Computed values

Compound	Symmetry	Theory	Result
monoclinic Hg₄Mg₃Zn₃S₄Te₆	Pm	GGA-PBEsol	volume of the conventional unit cell (20 atoms) 566.4 Å³
rhombohedral CdAlAsS	R3m	GGA-PBEsol	volume of the conventional unit cell (hexagonal axes, 12 atoms) 282.3 Å³